Formula  Symmetry  Method  Remark  Result
LiLuW2O8  P2/c  r2SCAN meta-GGA  -  maximum phonon frequency 935 cm^-1; highest LO phonon frequency at Γ 935 cm^-1; average phonon frequency ⟨ω⟩ 384 cm^-1; first-moment Debye temperature 736 K; largest gap in the phonon spectrum 23 cm^-1; zero-point vibrational energy 71.4 meV atom⁻¹
MgInGaTe2S2  P1  r2SCAN meta-GGA  -  CBM effective mass 0.22 m_0
YRh₂Pd₃  No. 65  r2SCAN meta-GGA  -  reflectance (λ = 450 nm) 61 %; reflectance (λ = 550 nm) 64 %; reflectance (λ = 633 nm) 66 %; reflectance (λ = 650 nm) 66 %
VZnGa  P63/mmc  HSE06 hybrid DFT  doubtful  average volume per atom 15.1 Å^3/atom